Within r2SCAN with HSE06 band edges, N on O's site in BaLa2PtO5 (space group P4/mbm) (site 8k at 0.36 0.86 0.25) is found to have a transition level above valence band (+1/0) of 1.05 eV, a transition level below conduction band (+1/0) of 2.62 eV, a transition level above valence band (0/-1) of 1.42 eV and a transition level below conduction band (0/-1) of 2.25 eV.